{"compound": "hcp Ar", "space_group": "P63/mmc, No. 194", "method": "rVV10", "volume of the unit cell (2 atoms) [Å³]": 67.31}
{"compound": "BiCuS2", "space_group": "Pnma", "method": "r2SCAN+rVV10", "unit cell volume (16 atoms) [Å³]": 345.3}
{"compound": "Ga6Al2TeSe7", "space_group": "P3m1, No. 156", "method": "PBE+D3(BJ)", "cell volume [Å³]": 403.7, "number of formula units Z": 1}
{"compound": "In4TeSe2S", "space_group": "P3m1, No. 156", "method": "rev-vdW-DF2", "cell volume (8 atoms) [Å³]": 245.9}
{"compound": "KLiRhF6 (potassium lithium rhodium fluoride)", "space_group": "P312, No. 149", "method": "DFT-r2SCAN", "cell volume (9 atoms) [Å³]": 136.2}
{"compound": "Cs2SnTe4 (cesium tin telluride)", "space_group": "C2/m, No. 12", "method": "r2SCAN+rVV10", "unit cell volume [Å³]": 1260, "number of atoms in the cell": 28, "volume per atom [Å³]": 44.99}
{"compound": "Ca6SeTe5", "space_group": "C2/m, No. 12", "method": "DFT-r2SCAN", "unit cell volume (Z = 2) [Å³]": 753.2}
{"compound": "MgCdAl3InS8", "space_group": "R3m, No. 160", "method": "DFT-r2SCAN", "unit cell volume (hexagonal axes) [Å³]": 841.9, "number of formula units Z": 3}
{"compound": "TaVO5 (tantalum vanadium oxide)", "space_group": "I4mm, No. 107", "method": "DFT (LDA)", "cell volume V [Å³]": 233.7, "number of atoms in the cell": 14}
{"compound": "Cd3SnSe2Te2", "space_group": "P4mm, No. 99", "method": "DFT-r2SCAN", "unit cell volume [Å³]": 213.9, "number of formula units Z": 1}
{"compound": "ZrTi3N2", "space_group": "Amm2", "method": "TM", "volume of the conventional unit cell (12 atoms) [Å³]": 158.7, "volume per atom [Å³]": 13.22}
{"compound": "NiCuAl intermetallic", "space_group": "I4mm, No. 107", "method": "DFT-PBEsol", "cell volume [Å³]": 70.19, "number of formula units Z": 2}
{"compound": "TaPt4Ni4 intermetallic", "space_group": "I4/mmm, No. 139", "method": "DFT-PBEsol", "unit cell volume [Å³]": 240.4, "number of formula units Z": 2}
{"compound": "LiCaAlSi2", "space_group": "I-4m2", "method": "DFT-r2SCAN", "volume of the conventional unit cell (10 atoms) [Å³]": 185.7}
{"compound": "Ba2Pt3H12 (barium platinum hydride)", "space_group": "I4/mmm, No. 139", "method": "DFT-r2SCAN", "cell volume V [Å³]": 411.7, "number of formula units Z": 2, "volume per atom [Å³]": 12.11}
{"compound": "RuSe2 (ruthenium selenide)", "space_group": "Pa-3, No. 205", "method": "DFT-PBEsol", "unit cell volume [Å³]": 207.4, "number of formula units Z": 4}
{"compound": "Tl6Sb5Bi", "space_group": "P-4m2, No. 115", "method": "SevenNet-0 (machine-learned potential)", "cell volume V [Å³]": 476.1, "number of formula units Z": 1}
{"compound": "TiW2O8 (titanium tungsten oxide)", "space_group": "C2/m, No. 12", "method": "rVV10", "unit-cell volume [Å³]": 307.8, "number of formula units Z": 2}
{"compound": "LaErCu2Si2", "space_group": "P-3m1", "method": "DFT-PBEsol", "conventional cell volume (6 atoms) [Å³]": 114.8, "volume per atom [Å³]": 19.14}
{"compound": "BaPtAl6 intermetallic", "space_group": "P4/mmm, No. 123", "method": "PET-MAD-S 1.6 (machine-learned potential)", "unit cell volume [Å³]": 165.4, "number of formula units Z": 1, "volume per atom [Å³]": 20.68}
{"compound": "CsNaH2O2", "space_group": "Pm", "method": "r2SCAN+D3(BJ)", "cell volume V [Å³]": 107.2, "number of formula units Z": 1, "volume per atom [Å³]": 17.86}
{"compound": "Mo3VS8", "space_group": "Imm2", "method": "r2SCAN+D3(BJ)", "unit cell volume [Å³]": 422.7, "number of formula units Z": 2}
{"compound": "ZrInB (zirconium indium boride)", "space_group": "P-3m1, No. 164", "method": "r2SCAN+rVV10", "cell volume V (Z = 2) [Å³]": 100.2, "volume per atom [Å³]": 16.70}
{"compound": "V3TaNb2C6", "space_group": "P-6", "method": "PET-OMat-S (machine-learned potential)", "unit-cell volume (Z = 1) [Å³]": 136.0, "volume per atom [Å³]": 11.34}
{"compound": "Mg2FeCuGa4 intermetallic", "space_group": "Amm2, No. 38", "method": "DFT-r2SCAN", "cell volume V [Å³]": 256.2, "number of atoms in the cell": 16}
{"compound": "CeZnPN", "space_group": "R-3m, No. 166", "method": "r2SCAN+rVV10", "unit cell volume (hexagonal axes) [Å³]": 408.5, "number of formula units Z": 6}
{"compound": "CdHgZn3S3Te2", "space_group": "Cm, No. 8", "method": "DFT-HSE06", "conventional cell volume (20 atoms) [Å³]": 508.3}
{"compound": "Y4Ni11In20", "space_group": "C2/m", "method": "DFT-r2SCAN", "unit cell volume (Z = 2) [Å³]": 1318}
{"compound": "Nb6InSn intermetallic", "space_group": "Pm-3, No. 200", "method": "DFT-PBEsol", "cell volume [Å³]": 145.3, "number of atoms in the cell": 8}
{"compound": "LaAgSeSO8", "space_group": "P3m1, No. 156", "method": "SevenNet-l3i5 (machine-learned potential)", "conventional cell volume [Å³]": 197.9, "number of formula units Z": 1, "volume per atom [Å³]": 16.49}
{"compound": "FeNiSn2 intermetallic", "space_group": "P6/mmm, No. 191", "method": "DFT (LDA)", "volume of the unit cell [Å³]": 198.2, "number of atoms in the cell": 12}
{"compound": "VCuZn intermetallic", "space_group": "Cmme, No. 67", "method": "DFT-r2SCAN", "unit cell volume [Å³]": 153.5, "number of formula units Z": 4}